Computed values

Task: estimate the MS-B86bl result for Ag5Au2 (space group I4/mmm) (remark: doubtful: the k-mesh, or the interpolation on it, may be too coarse).
Answer: average DOS within approximately ±0.2 eV of the Fermi level 0.235 states/eV per atom

Task: estimate the SevenNet-0 (machine-learned potential) result for Cs2NaYbI6 (space group Fm-3m).
Answer: bulk modulus B_0 10 GPa

Q: What does r²SCAN+rVV10 give for C2H8Cl3MnN (space group P21/c)?
A: The magnitude of the Mn quadrupole coupling constant is 12.8 MHz and the maximum manganese nuclear quadrupole resonance (NQR) frequency is 3.43 MHz.

Task: estimate the r²SCAN with HSE06 band edges result for Al_Si in dimagnesium silicate (space group Fd-3m) (remark: further charges may be stable).
Answer: zero-phonon line energy E_ZPL for capture of an electron by the defect with charge 0 4.98 eV, structural relaxation energy after a defect of charge 0 captures an electron 1.37 eV, average vibrational quantum for electron capture by a centre of charge 0 69 meV, lower bound on the Huang–Rhys factor S for electron capture in charge state 0 20.0, classical energy barrier to non-radiative electron capture by the defect in charge state 0 2.36 eV and vertical emission energy for radiative electron capture by the 0 state 3.61 eV

Task: estimate the r²SCAN shifted to the HSE06 gap result for K3Sr2RuO6 (space group C2/m).
Answer: n(0) 1.97, high-frequency dielectric constant 3.87, optical constant n at 589 nm 2.05, long-wavelength refractive-index anisotropy 0.053, birefringence value (Δn) at λ = 589 nm 0.067 and Abbe number 13

Task: estimate the r²SCAN result for Ac2Fe2Si2C (space group C2/m).
Answer: 6d-projected electron count per Ac site in the occupied bands 2.2, 5f-projected electron count per Ac site in the occupied bands 0.4, occupied Ac 5f band center relative to the Fermi level -3.23 eV, 3d-projected electron count per Fe site in the occupied bands 6.7, occupied Fe 3d band center relative to the Fermi level -2.51 eV and 3p-projected electron count per Si site in the occupied bands 3.0

Q: What does r²SCAN give for MgZr2Al (space group P4/mmm)?
A: The average Bader volume of Mg is 9.7 Å3, the average Bader volume of Zr is 26.5 Å3 and the average Bader volume of Al is 20.3 Å3.

Q: What does r²SCAN+rVV10 give for Eu3Bi4S9 (space group Pnma)?
A: The shortest Bi–S distance is 2.52 Å and the shortest Eu–S distance is 3.00 Å.

Q: What does r²SCAN+rVV10 give for La6AsP3Se2 (space group C2/m)?
A: The EFG V_zz (As) is 1.10 ×10²¹ V/m², the As-site field-gradient asymmetry parameter is 0.11, the magnitude of the As quadrupole coupling constant is 8.25 MHz, the maximum arsenic nuclear quadrupole resonance (NQR) frequency is 4.13 MHz, the EFG V_zz (Se) is 0.58 ×10²¹ V/m² and the Se-site field-gradient asymmetry parameter is 0.56.

Task: estimate the r²SCAN with HSE06 band edges result for V_O in minrecordite CaZn(CO3)2.
Answer: (-/2-) level relative to the valence band maximum 6.07 eV and (-/2-) level's depth below the conduction band minimum 0.11 eV

Task: estimate the r²SCAN+rVV10 shifted to the HSE06 gap result for LiCd2AlTe4 (space group I-4).
Answer: calculated blueshift of the absorption onset from the bandgap 0.05 eV, threshold energy for direct absorption of 10 per micrometer 3.26 eV, direct absorption coefficient at 589 nm 0.00 per μm and ideal PCE at 0.5 μm absorber thickness (direct transitions only) 13.6 %

Task: estimate the r²SCAN result for Tm3O4Cl (space group Cmcm) (remark: 4f levels left out).
Answer: energy above the ground-state hull 22 meV per atom and ρ_calc 7.88 g/cm3

Q: What does r²SCAN+U give for Bi2ScCrO6 (space group P21/c)?
A: The EFG V_zz (Bi) is -13.6 ×10²¹ V/m², the Bi-site field-gradient asymmetry parameter is 0.19, the magnitude of the Bi quadrupole coupling constant is 138 MHz, the maximum bismuth nuclear quadrupole resonance (NQR) frequency is 23.0 MHz, the EFG V_zz (Sc) is 0.53 ×10²¹ V/m² and the Sc-site field-gradient asymmetry parameter is 0.82.

Q: What does r²SCAN+SOC give for HfCrGe (space group P-62m)?
A: The Cr orbital magnetic moment (spin quantization axis along c) is -0.027 μ_B and the m_L(Cr) with spins along the a direction is -0.025 μ_B.

Task: estimate the r²SCAN result for Y4Ni2Ru (space group C2/m).
Answer: interband part of Im ε(ω) at a photon energy of 3 eV 13 and interband part of Im ε(ω) at a photon energy of 5 eV 6.1

Q: What does HSE06+SOC give for holes in Ba2ZnTeO6 (space group Fm-3m)?
A: The maximum PF/τ at 300 K is 31 ×10¹⁰ W/(m K² s), the maximum PF/τ at 600 K is 53 ×10¹⁰ W/(m K² s) and the maximum PF/τ at 900 K is 61 ×10¹⁰ W/(m K² s).

Q: What does r²SCAN give for BaPt2Ga2 (space group Fddd)?
A: The real relative permittivity (n² − k²) at 633 nm is 0.06 and the imaginary relative permittivity (2nk) at 633 nm is 12.

Task: estimate the r²SCAN result for NiCrTe3 (space group R-3).
Answer: average Bader volume of Ni 12.8 Å3, average Bader volume of Cr 12.5 Å3 and average Bader volume of Te 31.2 Å3

Q: What does r²SCAN give for Ne_i in Co4Ni15Ge (space group P4/mmm)?
A: The relaxation volume of one Ne interstitial is 20.2 Å3 and the net spin moment change of the simulation cell after inserting one neon atom is -0.15 μ_B.

Q: What does HSE06 give for the (F_O–La_Hf) defect complex in zircon-type hafnium(IV) silicate (remark: the host may rearrange around F_O–La_Hf(-2))?
A: The (0/2-) level relative to the valence band maximum is 5.82 eV and the (0/2-) level's depth below the conduction band minimum is 1.42 eV.

Q: What does r²SCAN+rVV10 give for YH2Br (space group R-3m)?
A: The exfoliation energy is 14.9 meV/Å², the per-atom exfoliation energy is 23 meV per atom, the monolayer ionization potential is 5.41 eV and the monolayer electron affinity is 3.35 eV.

Q: What does r²SCAN give for Li2ZnGeSe4 (space group Pc)?
A: The EFG V_zz (Zn) is -0.92 ×10²¹ V/m², the Zn-site field-gradient asymmetry parameter is 0.65, the magnitude of the Zn quadrupole coupling constant is 2.72 MHz, the maximum zinc nuclear quadrupole resonance (NQR) frequency is 0.761 MHz, the EFG V_zz (Ge) is 0.61 ×10²¹ V/m² and the Ge-site field-gradient asymmetry parameter is 0.63.

Q: What does r²SCAN+rVV10 give for Au2SeCl6 (space group C2/c)?
A: The 5d-projected electron count per Au site in the occupied bands is 9.6, the occupied Au 5d band center relative to the valence band maximum is -2.59 eV, the 4p-projected electron count per Se site in the occupied bands is 2.9, the 3p-projected electron count per Cl site in the occupied bands is 5.3 and the occupied Cl 3p band center relative to the valence band maximum is -3.50 eV.

Task: estimate the HSE06 result for BaRhO6Br (space group P312).
Answer: Debye temperature from elastic constants 399.5 K

Q: What does PBEsol give for the (0 0 1) facet of rock-salt silver monochloride (space group Fm-3m) (16.3 Å film)?
A: The VBM depth below vacuum is 5.36 eV.
Experiment gives AgCl (Fm-3m) a surface ionisation energy of 6 eV (photoemission threshold).

Task: estimate the r²SCAN with HSE06 band edges result for Se_Cd in CdBe2Se3 (space group Fdd2) (in the growth that favours it most) (remark: further charges may be stable).
Answer: charge-state +2 formation energy (E_F at the VB maximum) 0.62 eV, charge-state +1 formation energy (E_F at the VB maximum) 0.89 eV, charge-state 0 formation energy (E_F at the VB maximum) 1.62 eV, charge-state -1 formation energy (E_F at the VB maximum) 3.51 eV and charge-state -2 formation energy (E_F at the VB maximum) 5.24 eV

Task: estimate the r²SCAN result for Ca4TiN4 (space group P-1) (at 300 K).
Answer: ω at 50% κ_ph accumulation 71 1/cm and ω at 90% κ_ph accumulation 231 1/cm

Task: estimate the r²SCAN result for CuGa5O8 (space group F-43m).
Answer: 2p-projected electron count per O site in the occupied bands 4.9 and occupied O 2p band center relative to the Fermi level -5.88 eV

Q: What does r²SCAN give for MgPd6Bi (space group P4/mmm)?
A: The average interband dielectric loss factor ε″ over the 800–2500 nm band is 38.

Task: estimate the r²SCAN with hybrid band edges result for the a-B0.9Be0.1O1.45/GaN interface (remark: a learned potential made the glass).
Answer: ΔE_v (barrier for holes from the semiconductor into the insulator) 2.207 eV

Task: estimate the r²SCAN result for Mg3Ni2PdIn3 (space group P-62m).
Answer: EFG V_zz (In) 5.02 ×10²¹ V/m², In-site field-gradient asymmetry parameter 0.25, magnitude of the In quadrupole coupling constant 93.6 MHz and maximum indium nuclear quadrupole resonance (NQR) frequency 15.5 MHz

Task: estimate the r²SCAN+rVV10 result for ordered BaAgAs0.5P0.5 (space group P-6m2).
Answer: magnitude of the As quadrupole coupling constant 72.3 MHz, maximum arsenic nuclear quadrupole resonance (NQR) frequency 36.2 MHz, EFG V_zz (P) -5.00 ×10²¹ V/m² and P-site field-gradient asymmetry parameter 0.00